Computed values

Calculations on KBiO2 (space group C2/c) with r2SCAN yield a unit cell volume (Z = 4) of 305.6 Å³. With r2SCAN+rVV10, we obtain for NaCaGeBr5 (space group C2/c) a volume of the unit cell (Z = 4) of 1023 Å³ and a volume per atom of 31.96 Å³. Calculations on In2Sc2YN5 (space group #166) with PBEsol yield a conventional cell volume (hexagonal axes, Z = 3) of 370.4 Å³. With r2SCAN, we obtain for zinc-blende GaSb (space group F-43m) a volume of the unit cell (8 atoms) of 231.0 Å³ and a volume per atom of 28.88 Å³. With r2SCAN, we obtain for Zn2Si2P3Bi (space group #5) a cell volume V of 340.6 Å³, a number of atoms in the cell of 16 and a volume per atom of 21.29 Å³. With BLYP, we obtain for ZrHfSr2P4 (space group #10) a unit cell volume of 193.0 Å³, a number of atoms in the cell of 8 and a volume per atom of 24.13 Å³. With PBEsol, we obtain for Au a unit cell volume of 67.88 Å³ and a number of atoms in the cell of 4. Calculations on PbAuY2 (space group #11) with PBEsol yield a unit cell volume of 205.7 Å³, a number of atoms in the cell of 8 and a volume per atom of 25.71 Å³.